Computed values

Formula & Symmetry & Method & Resistivity–mean free path product along the worst axis [×10⁻¹⁶ Ω m²] \\
\hline
rhombohedral Sc4Zn3Si & R-3m & DFT-r2SCAN & 20.0 \\